Calculated properties

## C15H11NOS2 (P-1)
r²SCAN+rVV10 results
bulk over shear modulus: 2.44
longitudinal sound speed: 3.37 km/s
transverse sound speed: 1.73 km/s
mean sound speed: 1.94 km/s
Debye temperature: 264 K
minimum lattice thermal conductivity: 0.79 W/(m K)

## Ca8In2Bi (C2/m)
r2SCAN meta-GGA results
remark: metallic, and in good metals electrons carry most of the heat
bulk over shear modulus: 1.81
longitudinal sound speed: 3.59 km/s
transverse sound speed: 2.02 km/s
mean sound speed: 2.25 km/s
Debye temperature: 207 K
minimum lattice thermal conductivity: 0.40 W/(m K)

## VCr2Ru (F-43m)
r2SCAN meta-GGA results
remark: metallic, and in good metals electrons carry most of the heat
bulk over shear modulus: 1.63
longitudinal sound speed: 6.10 km/s
transverse sound speed: 3.54 km/s
mean sound speed: 3.93 km/s
Debye temperature: 494 K
minimum lattice thermal conductivity: 1.3 W/(m K)

## Cu2InSe3 (Cc)
r2SCAN meta-GGA results
remark: metallic, and in good metals electrons carry most of the heat
bulk over shear modulus: 3.23
longitudinal sound speed: 4.02 km/s
transverse sound speed: 1.88 km/s
mean sound speed: 2.12 km/s
Debye temperature: 222 K
minimum lattice thermal conductivity: 0.54 W/(m K)

## Sr2GeAs2 (P21/c)
r²SCAN+rVV10 results
bulk over shear modulus: 1.52
longitudinal sound speed: 4.13 km/s
transverse sound speed: 2.44 km/s
mean sound speed: 2.71 km/s
Debye temperature: 267 K
minimum lattice thermal conductivity: 0.55 W/(m K)

## LaRhAl2 (Cmcm)
r2SCAN meta-GGA results
remark: metallic, and in good metals electrons carry most of the heat
bulk over shear modulus: 2.14
longitudinal sound speed: 4.67 km/s
transverse sound speed: 2.51 km/s
mean sound speed: 2.80 km/s
Debye temperature: 304 K
minimum lattice thermal conductivity: 0.71 W/(m K)

## MnMo6Te6 (C2/m)
r²SCAN+rVV10 results
remark: metallic, and in good metals electrons carry most of the heat
bulk over shear modulus: 1.98
longitudinal sound speed: 3.00 km/s
transverse sound speed: 1.65 km/s
mean sound speed: 1.84 km/s
Debye temperature: 187 K
minimum lattice thermal conductivity: 0.41 W/(m K)

## La3AgN (Cmcm)
r²SCAN+rVV10 results
remark: metallic, and in good metals electrons carry most of the heat
bulk over shear modulus: 3.59
longitudinal sound speed: 3.34 km/s
transverse sound speed: 1.51 km/s
mean sound speed: 1.70 km/s
Debye temperature: 171 K
minimum lattice thermal conductivity: 0.41 W/(m K)

## Hf3Zr3MnBi2 (P-62m)
r2SCAN meta-GGA results
remark: metallic, and in good metals electrons carry most of the heat
bulk over shear modulus: 1.88
longitudinal sound speed: 4.11 km/s
transverse sound speed: 2.29 km/s
mean sound speed: 2.55 km/s
Debye temperature: 270 K
minimum lattice thermal conductivity: 0.61 W/(m K)

## Ca2YRh9 (R-3m)
r2SCAN meta-GGA results
remark: metallic, and in good metals electrons carry most of the heat
bulk over shear modulus: 2.83
longitudinal sound speed: 5.11 km/s
transverse sound speed: 2.50 km/s
mean sound speed: 2.81 km/s
Debye temperature: 325 K
minimum lattice thermal conductivity: 0.85 W/(m K)

## CuZn2MnS4 (I-42m)
r2SCAN meta-GGA results
remark: metallic, and in good metals electrons carry most of the heat
bulk over shear modulus: 3.12
longitudinal sound speed: 5.12 km/s
transverse sound speed: 2.43 km/s
mean sound speed: 2.73 km/s
Debye temperature: 303 K
minimum lattice thermal conductivity: 0.77 W/(m K)

## Ba4In6O13 (Iba2)
r2SCAN meta-GGA results
bulk over shear modulus: 2.26
longitudinal sound speed: 5.24 km/s
transverse sound speed: 2.76 km/s
mean sound speed: 3.09 km/s
Debye temperature: 367 K
minimum lattice thermal conductivity: 0.95 W/(m K)

## BaAlSi (P-6m2)
r2SCAN meta-GGA results
remark: metallic, and in good metals electrons carry most of the heat
bulk over shear modulus: 1.28
longitudinal sound speed: 5.28 km/s
transverse sound speed: 3.26 km/s
mean sound speed: 3.60 km/s
Debye temperature: 353 K
minimum lattice thermal conductivity: 0.71 W/(m K)

## NbP (I41md)
r2SCAN meta-GGA results
remark: metallic, and in good metals electrons carry most of the heat
bulk over shear modulus: 1.67
longitudinal sound speed: 7.38 km/s
transverse sound speed: 4.26 km/s
mean sound speed: 4.73 km/s
Debye temperature: 559 K
minimum lattice thermal conductivity: 1.4 W/(m K)

## Ag2TiF7 (C2/c)
r2SCAN meta-GGA results
bulk over shear modulus: 2.12
longitudinal sound speed: 4.01 km/s
transverse sound speed: 2.16 km/s
mean sound speed: 2.41 km/s
Debye temperature: 306 K
minimum lattice thermal conductivity: 0.84 W/(m K)

## Hf2Ni2Bi (P4/mbm)
r2SCAN meta-GGA results
remark: metallic, and in good metals electrons carry most of the heat
bulk over shear modulus: 2.38
longitudinal sound speed: 4.09 km/s
transverse sound speed: 2.12 km/s
mean sound speed: 2.37 km/s
Debye temperature: 272 K
minimum lattice thermal conductivity: 0.69 W/(m K)

## Ba3Pd4In2 (C2/m)
r2SCAN meta-GGA results
remark: metallic, and in good metals electrons carry most of the heat
bulk over shear modulus: 2.83
longitudinal sound speed: 3.18 km/s
transverse sound speed: 1.56 km/s
mean sound speed: 1.75 km/s
Debye temperature: 173 K
minimum lattice thermal conductivity: 0.39 W/(m K)

## Ag2CuAlSe4 (I-4)
r2SCAN meta-GGA results
remark: metallic, and in good metals electrons carry most of the heat
bulk over shear modulus: 7.95
longitudinal sound speed: 3.64 km/s
transverse sound speed: 1.19 km/s
mean sound speed: 1.36 km/s
Debye temperature: 141 K
minimum lattice thermal conductivity: 0.41 W/(m K)

## DyPdBi (F-43m)
r2SCAN meta-GGA results
bulk over shear modulus: 2.07
longitudinal sound speed: 3.69 km/s
transverse sound speed: 2.00 km/s
mean sound speed: 2.23 km/s
Debye temperature: 228 K
minimum lattice thermal conductivity: 0.50 W/(m K)

## Y3RhSe2 (Immm)
r2SCAN meta-GGA results
remark: metallic, and in good metals electrons carry most of the heat
bulk over shear modulus: 1.97
longitudinal sound speed: 4.60 km/s
transverse sound speed: 2.53 km/s
mean sound speed: 2.82 km/s
Debye temperature: 290 K
minimum lattice thermal conductivity: 0.64 W/(m K)

## CaAsP (C2)
r2SCAN meta-GGA results
bulk over shear modulus: 1.34
longitudinal sound speed: 5.04 km/s
transverse sound speed: 3.08 km/s
mean sound speed: 3.40 km/s
Debye temperature: 356 K
minimum lattice thermal conductivity: 0.77 W/(m K)

## ErNiGe2 (Cmcm)
r2SCAN meta-GGA results
remark: metallic, and in good metals electrons carry most of the heat
bulk over shear modulus: 2.71
longitudinal sound speed: 4.34 km/s
transverse sound speed: 2.16 km/s
mean sound speed: 2.42 km/s
Debye temperature: 280 K
minimum lattice thermal conductivity: 0.72 W/(m K)

## Zn2P4O12·8H2O (P-1)
r2SCAN meta-GGA results
bulk over shear modulus: 2.31
longitudinal sound speed: 4.96 km/s
transverse sound speed: 2.60 km/s
mean sound speed: 2.91 km/s
Debye temperature: 408 K
minimum lattice thermal conductivity: 1.3 W/(m K)

## Mg2Zr (I4/mmm)
r2SCAN meta-GGA results
remark: metallic, and in good metals electrons carry most of the heat
bulk over shear modulus: 1.43
longitudinal sound speed: 5.66 km/s
transverse sound speed: 3.40 km/s
mean sound speed: 3.76 km/s
Debye temperature: 398 K
minimum lattice thermal conductivity: 0.88 W/(m K)